Calculated properties

CuSb [Fm-3m] by r2SCAN -> unit cell volume 156.0 Å³, number of formula units Z 4, volume per atom 19.50 Å³
ZnGaSbS [Cm, #8] by PBEsol -> volume of the unit cell (Z = 2) 192.3 Å³
Sr₂MnTaO₆ [Fm3̄m, #225] by SevenNet-l3i5 (machine-learned potential) -> cell volume (40 atoms) 520.7 Å³, volume per atom 13.02 Å³
SrZrIrAl [F4̄3m, #216] by MACE-MPA-0 (machine-learned potential) -> unit cell volume (Z = 4) 310.6 Å³, volume per atom 19.41 Å³
LaPt [Fm3̄m, #225] by CHGNet 0.3.0 (machine-learned potential) -> conventional cell volume (8 atoms) 220.8 Å³
CsYCu₂P₂ [P3̄m1, #164] by r2SCAN -> unit-cell volume 131.2 Å³, number of formula units Z 1
Co₃Au₂AgPb₂ [Amm2, #38] by r2SCAN -> unit cell volume (Z = 2) 298.4 Å³, volume per atom 18.65 Å³
InAgAs₂ [P1̄, #2] by MS-B86bl -> cell volume V (Z = 1) 89.96 Å³, volume per atom 22.49 Å³
RbVB₂O₆ [Cc, #9] by LDA -> unit cell volume (Z = 4) 486.8 Å³, volume per atom 12.17 Å³
CsAsH₂ [Cm, #8] by HSE06 -> conventional cell volume 225.5 Å³, number of formula units Z 2
SrGdAu₂Ga₂ [P3̄m1, #164] by r2SCAN -> unit cell volume 139.0 Å³, number of atoms in the cell 6, volume per atom 23.16 Å³
IrCo₂NiGe₄ [Pm, #6] by r2SCAN+rVV10 -> unit cell volume (8 atoms) 109.3 Å³
half-Heusler ZrNiGe [F4̄3m, #216] by PET-OMat-S (machine-learned potential) -> unit-cell volume 203.1 Å³, number of atoms in the cell 12, volume per atom 16.93 Å³
VPt₂S₃Se₃ [P3m1, #156] by r2SCAN+rVV10 -> volume of the conventional unit cell (Z = 1) 177.5 Å³
ZrTi₂W [P4/mmm, #123] by SCAN -> unit cell volume 71.77 Å³, number of formula units Z 1
ordered Sn₀.₅Ge₀.₅O₂ [I4̄, #82] by MACE-MPA-0 (machine-learned potential) -> unit-cell volume 238.7 Å³, number of atoms in the cell 12
Sr₂ThC₆ [P1̄, #2] by r2SCAN+rVV10 -> unit cell volume 324.0 Å³, number of formula units Z 2, volume per atom 18.00 Å³
Hf₄CuSi₂ [Cmmm, #65] by r2SCAN -> conventional cell volume 241.2 Å³, number of atoms in the cell 14
C₂I₄O₂Pt₂ [C2/c, #15] by rVV10 -> unit cell volume (Z = 4) 1130 Å³
CsNbCl₆ (cesium hexachloroniobate(V)) [F4̄3m, #216] by MS-B86bl -> unit-cell volume (Z = 4) 1406 Å³
ThMnCuGe₂ [P4/nmm, #129] by r2SCAN -> unit cell volume 182.9 Å³, number of atoms in the cell 10
NaSr₄F₁₀ [C2/m, #12] by r2SCAN -> unit cell volume (Z = 2) 466.8 Å³
VMn [P4/nmm] by PBE -> unit cell volume 47.72 Å³, number of atoms in the cell 4
Cd₂Ta(BO₃)₃ [C2/c, #15] by r2SCAN+rVV10 -> volume of the unit cell 640.2 Å³, number of atoms in the cell 60, volume per atom 10.67 Å³